Computed values

With r²SCAN+rVV10, we obtain for tetragonal NaLi₂AlAs₂ in I-42d, #122 a total magnetic moment per atom of 0.00 Bohr magnetons per atom.
Calculations on hexagonal LaHBr₂ in P6₃/mmc, #194 with r²SCAN+rVV10 yield a total magnetic moment per atom of 0.00 Bohr magnetons per atom.
Calculations on orthorhombic AuMo₂S₄Br in Pmc2₁, #26 with r²SCAN+rVV10 yield a total magnetic moment per atom of 0.00 Bohr magnetons per atom.
With HSE, we obtain for BaPbSn2O6 in R3 a total magnetic moment per atom of 0.00 Bohr magnetons per atom.
With HSE, we obtain for tetragonal HgTh₂N₂Se₂ in P-4m2, #115 a total magnetic moment per atom of 0.00 Bohr magnetons per atom.
With r²SCAN, we obtain for La2GaGe2 in Cmcm a total magnetic moment per atom of 0.11 Bohr magnetons per atom.
With r²SCAN, we obtain for cubic LiNbIrIn in F-43m, #216 a total magnetic moment per atom of 0.00 Bohr magnetons per atom.
With r²SCAN, we obtain for orthorhombic ThCoNi₄ in Cmmm, #65 a total magnetic moment per atom of 0.42 Bohr magnetons per atom.
Calculations on monoclinic Na₂MoO₄ in C2/c, #15 with r²SCAN yield a total magnetic moment per atom of 0.00 Bohr magnetons per atom.
With r²SCAN, we obtain for KAlF3 in Fm-3m a total magnetic moment per atom of 0.00 Bohr magnetons per atom.
Calculations on cubic AgCNi₃ in Pm-3m, #221 with GGA-PBE yield a total magnetic moment per atom of 0.00 Bohr magnetons per atom.
With r²SCAN+rVV10, we obtain for monoclinic K₂TcBr₆ in P2₁/c, #14 a total magnetic moment per atom of 0.00 Bohr magnetons per atom.
Calculations on CsCl-type TiTc with r²SCAN yield a total magnetic moment per atom of 0.00 Bohr magnetons per atom.
With r²SCAN+rVV10, we obtain for orthorhombic Rb₂NaAlBi₂ in Ibam, #72 a total magnetic moment per atom of 0.00 Bohr magnetons per atom.
With r²SCAN, we obtain for cubic AuCdSn in F-43m, #216 a total magnetic moment per atom of 0.00 Bohr magnetons per atom.
Calculations on monoclinic Hg₅In₅As₆Se₄ in C2, #5 with GGA-PBE yield a total magnetic moment per atom of 0.00 Bohr magnetons per atom.